{"formula": "Ta₄C₃Sb₂", "sg": "P3̄m1", "xc": "r²SCAN+rVV10", "unit cell volume [Å³]": 140.4, "number of formula units Z": 1}
{"formula": "EuZn2PAs", "sg": "P3m1", "xc": "SevenNet-0 (machine-learned potential)", "unit cell volume (Z = 1) [Å³]": 105.1}
{"formula": "Ba₈Ca", "sg": "I4/mmm", "xc": "DFT-r2SCAN", "unit cell volume [Å³]": 1151, "number of formula units Z": 2}
{"formula": "NbMo₃", "sg": "Cmmm", "xc": "DFT-PBE", "unit cell volume (Z = 2) [Å³]": 130.5}
{"formula": "Cd₃Zn₃Se₃Te₂S", "sg": "Cm", "xc": "DFT-PBEsol", "unit cell volume [Å³]": 629.9, "number of formula units Z": 2}
{"formula": "Y₃MgNi₂Bi₄", "sg": "R3m", "xc": "HSE06+D3", "unit cell volume (hexagonal axes, Z = 3) [Å³]": 717.0}
{"formula": "CoNbO4", "sg": "C2/m", "xc": "DFT-PBEsol", "unit cell volume [Å³]": 279.0, "number of atoms in the cell": 24, "volume per atom [Å³]": 11.62}
{"formula": "CsYSnBr6", "sg": "P312", "xc": "r²SCAN+rVV10", "unit cell volume (9 atoms) [Å³]": 368.7}